DFT results

[r²SCAN] NbWSiN [Pmm2]: volume of the unit cell (Z = 1) = 52.89 Å³
[r2SCAN+rVV10] CsAgZrSe3 [Cmcm]: unit cell volume (24 atoms) = 664.1 Å³, volume per atom = 27.67 Å³
[r²SCAN] Ta8Nb2MnMo [I4/mmm]: cell volume V (24 atoms) = 412.7 Å³, volume per atom = 17.20 Å³
[r²SCAN] AsTaO4 [Cmc21]: unit cell volume = 313.5 Å³, number of atoms in the cell = 24, volume per atom = 13.06 Å³
[r²SCAN] LaRu2Si [Cmcm]: unit-cell volume = 304.2 Å³, number of formula units Z = 4
[vdW-DF3-opt2] platinum zinc silver antimonide PtZnAgSb [F-43m]: volume of the conventional unit cell = 287.7 Å³, number of formula units Z = 4, volume per atom = 17.98 Å³
[SevenNet-l3i5+D3(BJ) (machine-learned potential)] anhydrous copper nitroprusside (CuFeC5N6O): cell volume V (Z = 2) = 557.3 Å³, volume per atom = 19.90 Å³
[GGA-PBE] platinum mercury oxide Pt2Hg2O7 [Fd-3m]: unit cell volume (88 atoms) = 1093 Å³
[LDA] ruthenium niobium selenide RuNb3Se6 [P6322]: unit cell volume = 370.8 Å³, number of formula units Z = 2
[BLYP+D3(BJ)] zinc metasilicate [R3c]: unit cell volume (hexagonal axes, 30 atoms) = 258.3 Å³
[PET-OMat-S (machine-learned potential)] CoCu2Sn2 [P-6m2]: volume of the conventional unit cell = 82.71 Å³, number of atoms in the cell = 5, volume per atom = 16.54 Å³
[MACE-MPA-0 (machine-learned potential)] Co2Cu intermetallic [P-3m1]: cell volume = 134.8 Å³, number of formula units Z = 4, volume per atom = 11.23 Å³
[r2SCAN+U] CuGaCrO4 [Imma]: unit cell volume = 286.4 Å³, number of atoms in the cell = 28
[GGA-PBEsol] silver telluride Ag3Te2 [P4mm]: cell volume (5 atoms) = 118.5 Å³
[r²SCAN] NiAuSn6 intermetallic [C2/m]: volume of the unit cell = 826.5 Å³, number of formula units Z = 4, volume per atom = 25.83 Å³
[r²SCAN] LuFe2Ga2 intermetallic [I4/mmm]: unit cell volume (10 atoms) = 160.5 Å³
[GGA-PBE] zinc oxide [F-43m]: volume of the conventional unit cell = 99.60 Å³, number of formula units Z = 4
[r²SCAN] Ta3Au intermetallic [P4/mmm]: cell volume = 70.96 Å³, number of formula units Z = 1
[r²SCAN] yttrium tungsten nitride YWN3 [C2/c]: unit cell volume = 607.6 Å³, number of formula units Z = 8
[optB86b-vdW] thallium magnesium telluride Tl2MgTe4 [R-3m]: unit-cell volume (hexagonal axes) = 743.6 Å³, number of atoms in the cell = 21, volume per atom = 35.41 Å³
[PET-OMAD-S (machine-learned potential)] Ta3Cu2Al3 intermetallic [P3m1]: volume of the unit cell = 130.6 Å³, number of atoms in the cell = 8, volume per atom = 16.32 Å³
[LAK] scandium indium nitride ScInN2 [R-3m]: cell volume V (hexagonal axes) = 148.1 Å³, number of atoms in the cell = 12
[r2SCAN+SOC] GeSi4 [C2/m]: cell volume = 412.4 Å³, number of atoms in the cell = 20, volume per atom = 20.62 Å³
[rVV10] indium bismuth selenide In2Bi2Se5 [P-3m1]: unit cell volume = 256.3 Å³, number of formula units Z = 1